Calculated properties

## La₃In₂Ga [P3̄m1]
r²SCAN results
mean Bader basin volume (La): 25.9 Å³
mean Bader basin volume (In): 34.1 Å³
mean Bader basin volume (Ga): 31.7 Å³

## C₈H₂₄N₇Ta [C2/m]
r2SCAN+rVV10 results
nearest neighbours (C–H): 1.09 Å
nearest neighbours (N–N): 1.17 Å
nearest neighbours (C–N): 1.44 Å
nearest neighbours (Ta–N): 1.99 Å

## NaBTiO4 [I-4]
r²SCAN results
remark: doubtful
hole mass (harmonic mean over directions): 3.577 m_e

## LaCu2 on InGaP2(001)
r2SCAN with HSE06 band edges results
remark: this method failed its lab check
electron barrier: 0.51 eV
hole barrier: 1.22 eV

## La2Pt4AgAs3 [P-4m2]
r²SCAN results
electrons per atom (filled shells, La 5d): 2.1
band centre from the Fermi level (filled shells, La 5d): -2.96 eV
electrons per atom (filled shells, La 4f): 0.2
band centre from the Fermi level (filled shells, La 4f): -2.13 eV
electrons per atom (filled shells, Pt 5d): 8.9
band centre from the Fermi level (filled shells, Pt 5d): -3.56 eV

## tetragonal scheelite lutetium niobate, N replacing O (N(O))
r2SCAN with HSE06 band edges results
remark: further charges may be stable
zero phonon line (electron capture at charge 0): 3.51 eV
relaxation energy (electron capture at charge 0): 1.19 eV
mean phonon energy (electron capture at charge 0): 59 meV
lower bound on the Huang Rhys factor (electron capture at charge 0): 20.3
classical barrier to nonradiative capture (electron capture at charge 0): 1.14 eV
emission peak if radiative (electron capture at charge 0): 2.33 eV

## Ta5Nb3 [P4/mmm]
r²SCAN results
shear modulus: 52.4 GPa
Young's modulus: 144 GPa
Poisson ratio: 0.38
density: 13.6 g/cm³
hydrostatic bulk modulus: 192 GPa
universal anisotropy index: 0.02

## Ge2SeS [P21/m], N on S's site
HSE06 results
remark: further charges may be stable
transition level above valence band (+1/0): 0.17 eV
transition level below conduction band (+1/0): 1.37 eV
transition level above valence band (0/-1): 0.25 eV
transition level below conduction band (0/-1): 1.29 eV

## NaAc₂MnO₆ [P2₁/c]
r2SCAN+U results
states at the Fermi level per eV per atom of its element (Mn 3d): 0.50
states at the Fermi level per eV per atom of its element (Ac 6d): 0.053
states at the Fermi level per eV per atom of its element (Ac 5f): 0.056
states at the Fermi level per eV per atom of its element (O 2p): 0.92

## GeSe₂F₅ [C2/m]
r2SCAN+rVV10 results
unscreened plasma energy of free electrons: 1.71 eV
least unscreened plasma energy over polarisations: 0.08 eV
lowest plasmon: 1.28 eV
interband onset: 3.53 eV
width of clear window above plasmon: 2.24 eV
sunlight absorbed by an opaque piece: 83 %

## TaSnPtS6 [Cm], sheet, 2 layers
rVV10 results
cleavage energy: 0.42 J/m²

## Na₃MnPu₂Se₆ [C2/m]
r2SCAN+rVV10 results
mean Bader charge (Na): 0.86 e
mean Bader charge (Mn): 1.21 e
mean Bader charge (Pu): 1.78 e
mean Bader charge (Se): -1.22 e

## Na2TcI8 [C2/m]
r2SCAN+rVV10 results
energy above hull: 82 meV/atom
cohesive energy: 2.42 eV/atom
density: 4.12 g/cm³
formation energy with spin-orbit coupling: -0.541 eV/atom

## cubic TiW(100) [bcc (100)] deposited on cubic HoTe(100)
r2SCAN+rVV10 results
work of separation: 2.20 J/m²
shortest distance across: 2.85 Å
contact potential: 0.80 eV

## W₃Mo₄ [I4/mmm]
r²SCAN results
states at the Fermi level per eV per atom of its element (W 5d): 0.41
states at the Fermi level per eV per atom of its element (Mo 4d): 0.49

## CsRb3Ir4Ta4O24 [C2]
r²SCAN results
theoretical band gap: 0.63 eV

## a-HfSiO₄, F replacing O (F(O)), mean of the individual site values
r²SCAN results
remark: the same calculation in HSE06 failed its lab check; a learned potential made the glass
transition level above valence band (+1/0): 4.19 eV
transition level above valence band (0/-1): 3.74 eV
transition level above valence band (+1/-1): 3.97 eV

## NiGe₂ (nickel digermanide) [Pnnm]
HSE06 results
density of states within about 0.4 eV of the Fermi level: 0.268 states/eV per atom

## Cs₂CaIBr₃ [Immm]
r2SCAN+rVV10 results
electron density of states mass: 0.40 m_e
effective density of conduction states at 300 K: 6.5e+18 per cm³
distance to the next conduction band: 0.12 eV
hole mass: 5.9 m_e
hole density of states mass: 10 m_e
effective density of valence states at 300 K: 8e+20 per cm³

## cubic perovskite cesium cadmium bromide [Pm3̄m]
r2SCAN+rVV10 results
mean Bader charge (Cs): 0.86 e
mean Bader charge (Cd): 1.11 e
mean Bader charge (Br): -0.66 e

## AgVF₆ [C2/m]
PBEsol results
energy of formation: -2.32 eV per atom

## InCl2 [Pnna]
r2SCAN+rVV10 results
remark: without LO-TO splitting
top optical phonon: 334 cm⁻¹

## ScPt2In [P63/mmc]
r²SCAN results
volume: 18.6 Å³ per atom

## Nb3Ir5 [Cmmm]
r²SCAN results
elongation of the equilibrium shape: 1.01
flatness of the equilibrium shape: 1.01
mean surface energy of the equilibrium shape: 2.60 J/m²
formation energy of a 5 nm particle: -0.259 eV per atom
sphericity of the equilibrium shape: 0.94